First-principles data

- junction between AlxGa1−xSb (x = 0.6875) and In0.0625Al0.9375As0.375Sb0.625, pseudomorphic on InAs(001): HSE06 + SOC conduction band lineup (In0.0625Al0.9375As0.375Sb0.625 measured from Al0.6875Ga0.3125Sb) -0.194 eV, valence band lineup (Al0.6875Ga0.3125Sb measured from In0.0625Al0.9375As0.375Sb0.625) 0.298 eV, calculated energy gap of Al0.6875Ga0.3125Sb 1.298 eV, calculated energy gap of In0.0625Al0.9375As0.375Sb0.625 1.402 eV
- junction between MgS and Zn0.8125Mg0.1875S0.625Se0.25Te0.125, pseudomorphic on Zn0.1875Mg0.8125S(110): HSE06 + SOC conduction band lineup (Zn0.8125Mg0.1875S0.625Se0.25Te0.125 measured from MgS) -0.513 eV, valence band lineup (MgS measured from Zn0.8125Mg0.1875S0.625Se0.25Te0.125) -1.52 eV, calculated energy gap of MgS 4.56 eV, calculated energy gap of Zn0.8125Mg0.1875S0.625Se0.25Te0.125 2.53 eV
- junction between Si1−xGex (x = 0.90625) and Si1−xGex (x = 0.375), pseudomorphic on Si0.09375Ge0.90625(001): HSE06 + SOC conduction band lineup (Si0.625Ge0.375 measured from Si0.09375Ge0.90625) -0.448 eV, valence band lineup (Si0.09375Ge0.90625 measured from Si0.625Ge0.375) 0.301 eV, calculated energy gap of Si0.09375Ge0.90625 0.811 eV, calculated energy gap of Si0.625Ge0.375 0.664 eV
- junction between Si1−xGex (x = 0.09375) and Si1−xGex (x = 0.875), pseudomorphic on Si(110): HSE06 + SOC conduction band lineup (Si0.125Ge0.875 measured from Si0.90625Ge0.09375) 0.109 eV, valence band lineup (Si0.90625Ge0.09375 measured from Si0.125Ge0.875) -0.820 eV, calculated energy gap of Si0.90625Ge0.09375 1.039 eV, calculated energy gap of Si0.125Ge0.875 0.328 eV
- junction between AlP and AlAs1−xPx (x = 0.4375), pseudomorphic on AlP(001): HSE06 + SOC conduction band lineup (AlAs0.5625P0.4375 measured from AlP) 0.053 eV, valence band lineup (AlP measured from AlAs0.5625P0.4375) -0.450 eV, calculated energy gap of AlP 2.250 eV, calculated energy gap of AlAs0.5625P0.4375 1.853 eV
- junction between β-(AlxGa1−x)2O3 (x = 0.375) and β-(AlxGa1−x)2O3 (x = 0.625), pseudomorphic on β-Al0.75Ga1.25O3(010): a dielectric-dependent hybrid + SOC conduction band lineup (β-Al1.25Ga0.75O3 measured from β-Al0.75Ga1.25O3) 0.543 eV, calculated energy gap of β-Al0.75Ga1.25O3 5.973 eV, calculated energy gap of β-Al1.25Ga0.75O3 6.595 eV
- junction between PbHfO3 and SrSnO3, pseudomorphic on PrScO3(001): a dielectric-dependent hybrid + SOC (remark: this method failed a lab check: barrier for electrons) conduction band lineup (SrSnO3 measured from PbHfO3) -0.508 eV
- junction between GaAs1−xPx (x = 0.1875) and AlAs1−xPx (x = 0.875), pseudomorphic on In0.1875Al0.8125P(001): HSE06 + SOC conduction band lineup (AlAs0.125P0.875 measured from GaAs0.8125P0.1875) -0.520 eV, valence band lineup (GaAs0.8125P0.1875 measured from AlAs0.125P0.875) 0.972 eV, calculated energy gap of GaAs0.8125P0.1875 1.620 eV, calculated energy gap of AlAs0.125P0.875 2.072 eV
- junction between In0.3125Al0.1875Ga0.5N and InxGa1−xN (x = 0.125), pseudomorphic on In0.125Ga0.875N(0001): HSE06 + SOC conduction band lineup (In0.125Ga0.875N measured from In0.3125Al0.1875Ga0.5N) 0.258 eV, calculated energy gap of In0.3125Al0.1875Ga0.5N 2.345 eV, calculated energy gap of In0.125Ga0.875N 2.689 eV
- β-Ga2O3/β-Al0.75In0.25GaO3 on β-Ga2O3(−201): a dielectric-dependent hybrid + SOC conduction band lineup (β-Al0.75In0.25GaO3 measured from β-Ga2O3) 0.544 eV, calculated energy gap of β-Ga2O3 5.05 eV, calculated energy gap of β-Al0.75In0.25GaO3 5.53 eV
- junction between InxAl1−xP (x = 0.125) and Al0.9375Ga0.0625As0.9375Sb0.0625, pseudomorphic on GaAs(001): HSE06 + SOC conduction band lineup (Al0.9375Ga0.0625As0.9375Sb0.0625 measured from In0.125Al0.875P) 0.332 eV, valence band lineup (In0.125Al0.875P measured from Al0.9375Ga0.0625As0.9375Sb0.0625) -0.493 eV, calculated energy gap of In0.125Al0.875P 1.949 eV, calculated energy gap of Al0.9375Ga0.0625As0.9375Sb0.0625 1.788 eV
- In0.625Ga0.375As/In0.9375Ga0.0625P on InP(001): HSE06 + SOC conduction band lineup (In0.9375Ga0.0625P measured from In0.625Ga0.375As) 0.376 eV, valence band lineup (In0.625Ga0.375As measured from In0.9375Ga0.0625P) 0.453 eV, calculated energy gap of In0.625Ga0.375As 0.536 eV, calculated energy gap of In0.9375Ga0.0625P 1.365 eV
- junction between InxGa1−xSb (x = 0.0625) and InAs, pseudomorphic on InAs(001): HSE06 + SOC conduction band lineup (InAs measured from In0.0625Ga0.9375Sb) -0.845 eV, valence band lineup (In0.0625Ga0.9375Sb measured from InAs) 0.628 eV, calculated energy gap of In0.0625Ga0.9375Sb 0.516 eV, calculated energy gap of InAs 0.300 eV
- In0.625Ga0.375As/In0.4375Al0.375Ga0.1875As on InP(001): HSE06 + SOC conduction band lineup (In0.4375Al0.375Ga0.1875As measured from In0.625Ga0.375As) 0.454 eV, valence band lineup (In0.625Ga0.375As measured from In0.4375Al0.375Ga0.1875As) 0.210 eV, calculated energy gap of In0.625Ga0.375As 0.536 eV, calculated energy gap of In0.4375Al0.375Ga0.1875As 1.20 eV
- junction between GaAs and AlxGa1−xAs (x = 0.4375), pseudomorphic on AlAs0.9375P0.0625(001): HSE06 + SOC conduction band lineup (Al0.4375Ga0.5625As measured from GaAs) 0.358 eV, valence band lineup (GaAs measured from Al0.4375Ga0.5625As) 0.256 eV, calculated energy gap of GaAs 1.30 eV, calculated energy gap of Al0.4375Ga0.5625As 1.91 eV
- junction between AlxGa1−xP (x = 0.4375) and AlP, pseudomorphic on Al0.4375Ga0.5625P(001): HSE06 + SOC conduction band lineup (AlP measured from Al0.4375Ga0.5625P) -0.350 eV, valence band lineup (Al0.4375Ga0.5625P measured from AlP) 0.340 eV, calculated energy gap of Al0.4375Ga0.5625P 2.23 eV, calculated energy gap of AlP 2.22 eV